Computed values

[r²SCAN] lithium iron cobalt arsenide (Li₅Fe₄Co₂As₆) [No. 35]: unit-cell volume = 533.1 Å³, number of formula units Z = 2, volume per atom = 15.68 Å³
[LDA] zirconium chloride (ZrCl) [No. 186]: unit-cell volume (4 atoms) = 76.74 Å³, volume per atom = 19.18 Å³
[MS-B86bl] Sr₂MgAu intermetallic [No. 160]: unit-cell volume (hexagonal axes, Z = 3) = 463.1 Å³
[GGA-PBEsol] rutile CoF₂: unit-cell volume = 67.94 Å³, number of formula units Z = 2, volume per atom = 11.32 Å³
[GGA-PBEsol] Ta₅Rh intermetallic [No. 12]: unit-cell volume (12 atoms) = 202.7 Å³
[r²SCAN] AuPd2In [P4/mmm]: unit-cell volume (Z = 1) = 66.45 Å³, volume per atom = 16.61 Å³
[GGA-PBEsol] cesium iridium selenide (CsIrSe₂) [No. 166]: unit-cell volume (hexagonal axes) = 295.4 Å³, number of formula units Z = 3
[r²SCAN] yttrium zirconium nitride (Y₅Zr₁₆N₂₄) [No. 164]: unit-cell volume = 612.0 Å³, number of formula units Z = 1